r2SCAN+U predicts that the (100) facet of melilite-type Ba2CoGe2O7 (O-terminated, with Ba beneath, from the bulk band edges) has a surface EA of 2.72 eV.
r2SCAN gives Ni3Pt (space group I4/mmm) an average QTAIM charge of Ni of 0.23 e and an average QTAIM charge of Pt of -0.68 e.
HSE03 predicts that the (100) surface of FeIr2Rh (space group I4/mmm) (5.7 Å film) has a mean density of states in a window of roughly ±0.2 eV centred on EF of 0.840 states/eV per atom, a spin polarization near EF of 2.38 % and a highest spin magnetic moment among all atomic sites of 3.667 Bohr magnetons.
r2SCAN+rVV10 gives ZnAlAsSe (space group Pmn21) a density ρ of 4.53 g/cm³, an energy above the convex hull of competing phases of 2 meV atom⁻¹ and a crystal binding energy relative to isolated atoms of 3.51 eV/atom.
r2SCAN+U predicts that the (1-11) facet of CaLaFeSbO6 (space group P1) (O-terminated, with FeSb beneath, from the bulk band edges) has a VBM depth below vacuum of 4.81 eV.
r2SCAN gives Zn2SiAs3 (space group Imm2) a minimum Si–As interatomic distance of 2.35 Å and a minimum Zn–As interatomic distance of 2.44 Å.
r2SCAN gives SrCa8Pd6 (space group R-3) an unscreened intraband plasma energy of 2.92 eV, a minimum principal-axis bare plasma energy ħω_p,min of 2.78 eV, a lowest plasmon energy of 9.29 eV, a localised surface plasmon Q factor (−ε1/ε2) for 633 nm light of 0.74, a solar absorptivity of the opaque material of 39 % and a visible light transmittance of a 10 nm film of 46 %.
r2SCAN+U+rVV10 gives PuTiBr6 (space group C2/m) an average QTAIM charge of Pu of 1.92 e, an average QTAIM charge of Ti of 1.81 e and an average QTAIM charge of Br of -0.62 e.
HSE06 gives Sr2Rh3IrSb4 (space group P-4m2) a max. abs. magnetic moment per Rh atom (within atomic spheres) of 0.46 Bohr magnetons and a max. abs. magnetic moment per Ir atom (within atomic spheres) of 0.30 Bohr magnetons.
r2SCAN predicts that a randomly mixed alloy of Cu2Cd0.25Fe0.75GeSe4 (space group I-42m) has a mixing energy per atom (ΔE_mix) of 2.0 meV atom⁻¹, an alloy interaction parameter of 0.086 eV per shared site, a density ρ of 5.53 g/cm³ and an excess volume relative to Vegard's law of -0.1 %.
r2SCAN predicts that Y2Sc3Pt4 (space group P21/c) has a ρλ along the worst axis of 30.9 ×10⁻¹⁶ Ω m².
r2SCAN predicts that the (10-10) facet of Fe2Co3Ge (space group P-3m1) (terminated by half a plane of CoGe, with FeCo beneath) has an azimuthally averaged tensile surface stress of 3.1 N/m.